rhombohedral Sr-Rh-Ga compound Sr2Rh3Ga [R-3m, rhombohedral] was studied in r2SCAN meta-GGA, where its strontium 4d density of states at the Fermi energy per eV per strontium atom equals 0.14, its rhodium 4d density of states at the Fermi energy per eV per rhodium atom equals 0.51, its gallium 4s density of states at the Fermi energy per eV per gallium atom equals 0.028 and its gallium 4p density of states at the Fermi energy per eV per gallium atom equals 0.34.
Within HSE06 hybrid DFT, hexagonal thallium iridium sulfide TlIrS2 [P63/mmc, hexagonal] is found to have a calculated lowest direct bandgap of 1.540 eV, a Hill-averaged shear modulus GH of 31.89 GPa, an E_Hill of 84.17 GPa, a C11 of 166.5 GPa, a C12 of 62.41 GPa and a C13 of 47.79 GPa.
Within r2SCAN meta-GGA, a self-localized electron in cubic perovskite cesium calcium fluoride is found to have a self-trapping energy EST of 0.23 eV, a level position below the CBM of 2.21 eV and a strain energy of the distorted lattice of 1.98 eV.
CaMgPd2Al2 [P-3m1] was studied in r2SCAN meta-GGA, where its ε2^inter(3 eV) equals 7.4 and its ε2^inter(5 eV) equals 5.4.
orthorhombic Cr2Se2ICl [Pmm2, orthorhombic] was studied in r2SCAN+rVV10 shifted to the HSE06 gap, where its n∞ equals 3.08, its optical permittivity ε_opt equals 9.47, its 589 nm refractive index equals 2.82, its long-wavelength refractive-index anisotropy equals 1.079, its birefringence at 589 nm equals 1.038 and its direct-transition absorption onset at α = 1 × 10⁴ cm⁻¹ equals 0.99 eV.
tetragonal Sr-Pd-Zn-Sn compound Sr2Pd3ZnSn4 [P-4m2, tetragonal] was studied in r2SCAN meta-GGA, where its density of states at the Fermi energy equals 0.41 per eV per atom.
Within r2SCAN+SOC, electrons in Na2CuAs [Cmcm] (remark: The undoped crystal's own electrons and holes change the coefficient by 10 μV/K or more up to 10¹⁸ per cm³ at 900 K, and the second set's often at heavier doping and lower temperature too. Those values hang on the gap, and on giving electrons and holes the same relaxation time. r2SCAN usually makes a gap too narrow. HSE06 gives these bands a gap of 1.27 eV) is found to have a 900 K Seebeck coefficient when doped to 1e+18 carriers per cubic centimeter of -479 uV/K, a 900 K Seebeck coefficient when doped to 1e+19 carriers per cubic centimeter of -419 uV/K, a 900 K Seebeck coefficient when doped to 1e+20 carriers per cubic centimeter of -237 uV/K and a 900 K Seebeck coefficient when doped to 1e+21 carriers per cubic centimeter of -92 uV/K.
CaIrAs [Cmcm] was studied in r2SCAN meta-GGA, where its reflectivity at 450 nm equals 48 %, its reflectivity at 550 nm equals 53 %, its reflectivity at 633 nm equals 56 % and its reflectivity at 650 nm equals 55 %.
Within r2SCAN meta-GGA, tetragonal Ca-Ag-Au compound CaAg3Au [I4mm, tetragonal] is found to have a real relative permittivity (n² − k²) at 633 nm of -11 and an optical dielectric constant (imaginary part, 633 nm) of 14.
Within r2SCAN+rVV10, α-Mg3Sb2(0001) with a L12 NbRh3(111) overlayer, lattice match 2 is found to have a shortest interatomic distance across the interface of 2.65 Å and an interfacial dipole shift of 2.61 eV.
Within optB88-vdW, hexagonal Mo-Ir compound Mo2Ir [P-6m2, hexagonal] is found to have a cell volume per atom of 15.4 Å³/atom.
Within r2SCAN+rVV10, cubic rubidium lithium gallium bromide Rb2LiGaBr6 [Fm-3m, cubic] is found to have an energy above the ground-state hull of 61 meV per atom, a cohesive energy of 3.03 eV/atom and a density ρ of 4.20 g cm⁻³.
Within r2SCAN meta-GGA, triclinic Ba-Ag-Au compound Ba3AgAu [P-1, triclinic] is found to have a cell volume per atom of 41.7 Å³/atom.
Within r2SCAN+rVV10 shifted to the HSE06 gap, monoclinic lanthanum copper magnesium telluride LaCuMgTe3 [P21/m, monoclinic] is found to have a calculated E_onset − Eg of 0.56 eV, a direct-transition absorption onset at α = 10 × 10⁴ cm⁻¹ of 2.57 eV, an α_dir(589 nm) of 4.0 per μm and a theoretical maximum power conversion efficiency of a 0.5 μm thick solar cell from direct absorption of 21.3 %.
Within r2SCAN meta-GGA, the (31-42) surface of Ga3O3(PO4) [R3m] (remark: may be polar) is found to have a surface formation energy of 1.55 J m-2.
Within r2SCAN with HSE06 band edges, a V_Zn center in hexagonal lanthanum zinc aluminum sulfide La3ZnAlS7 [P63, hexagonal] is found to have a (2+/+) CTL above the VBM of 0.77 eV, a (2+/+) CTL below the CBM of 2.54 eV, a (+/0) CTL above the VBM of 0.83 eV, a (+/0) CTL below the CBM of 2.48 eV, a (0/2-) CTL above the VBM of 1.03 eV and a (0/2-) CTL below the CBM of 2.28 eV.
orthorhombic Sc-Mg-In compound Sc2MgIn [Pmmm, orthorhombic] was studied in r2SCAN meta-GGA, where its ρλ product along the least favorable axis equals 24.7 ×10⁻¹⁶ Ω m².
Within r2SCAN+rVV10, Ga2BiAs [I-42d] is found to have a solar absorptance of an opaque sample of 56 %, a fraction of daylight transmitted by a 10-nm-thick film of 28 %, a width of the photon-energy range with hyperbolic dispersion of 0.00 eV and an average interband ε₂ between 800 and 2500 nm of 5.0.
Within r2SCAN meta-GGA, cubic cobalt platinum sulfide Co5PtS8 [F-43m, cubic] is found to have a density ρ of 5.84 g cm⁻³.
triclinic AlInCu2S2Se2 [P1, triclinic] (at 4.5 GPa) was studied in r2SCAN meta-GGA, where its cell volume per atom equals 20.2 Å³/atom.
Within r2SCAN+rVV10, RbPbScBr6 [P-31c] is found to have a conduction-band effective mass of 37.00 m₀.
Ti12RhGa3 [P4/mmm] was studied in r2SCAN meta-GGA, where its calculated bandgap equals 0.00 eV.
monoclinic SiSeH2 [Cm, monoclinic] was studied in DSH, where its calculated lowest direct bandgap equals 3.516 eV.
alpha′-CoFe was studied in r2SCAN meta-GGA, where its Fe-projected ⟨ωph⟩ equals 237 cm^-1 and its Co-projected ⟨ωph⟩ equals 232 cm^-1.
Within r2SCAN with the coupling to phonons, fluorite-type copper dialuminide [Fm-3m, cubic] (spin-orbit: if heavy) is found to have a Sommerfeld coefficient γ (r2SCAN, SOC-corrected where applicable) of 2.42 mJ/(mol K²).
tetragonal Ta-Ni-Sn compound TaNi14Sn [P4/mmm, tetragonal] was studied in r2SCAN meta-GGA, where its number of electrons in occupied 5d states per Ta atom equals 4.1, its Ta 5d-band center vs. EF (occupied states) equals -3.51 eV, its number of electrons in occupied 3d states per Ni atom equals 8.8, its Ni 3d-band center vs. EF (occupied states) equals -2.23 eV, its number of electrons in occupied 5s states per Sn atom equals 1.4 and its Sn 5s-band center vs. EF (occupied states) equals -9.19 eV.
Within r2SCAN meta-GGA, orthorhombic La-Ni-Sn compound LaNi2Sn [Pnma, orthorhombic] is found to have a width of the photon-energy range with hyperbolic dispersion of 0.00 eV and an average interband ε₂ between 800 and 2500 nm of 35.
Within DFT (PBEsol), a neutral N vacancy in NaBa3N [P63/mmc] (30-atom cell) is found to have a mean density of states in a window of roughly ±0.4 eV centred on EF of 0.952 states/eV per atom.
monoclinic indium gallium nitride InGa2N3 [Cc, monoclinic] (T = 300 K) was studied in r2SCAN meta-GGA, where its cutoff frequency for 50% of the phonon heat transport in 100 nm grains equals 121 cm^-1 and its cutoff frequency for 90% of the phonon heat transport in 100 nm grains equals 226 cm^-1.
monoclinic silver bismuth selenide Ag5BiSe5 [C2/m, monoclinic] was studied in r2SCAN meta-GGA, where its elastic modulus c44 equals 12.3 GPa, its elastic modulus c55 equals 22.2 GPa, its elastic modulus c66 equals 12.4 GPa, its elastic modulus c15 equals -4.4 GPa, its elastic modulus c25 equals 2.5 GPa and its elastic modulus c35 equals 12.1 GPa.
Within AM05, a V_Yb^{0} center in tetragonal ytterbium manganese germanide YbMn2Ge2 [I4/mmm, tetragonal] (25-site supercell, all Δμ = 0 relative to the elemental phases) (remark: doubtful: it includes the strain energy of another functional's geometry) is found to have an E_f of 3.62 eV.
Within r2SCAN+rVV10 with HSE06 band edges, a V_Te center in rhombohedral bismuth indium telluride Bi3InTe6 [R3m, rhombohedral] (3a site (0, 0, 0.2), most favorable growth conditions for the defect) (remark: further charges may be stable) is found to have a formation energy with the Fermi level at midgap of 0.97 eV.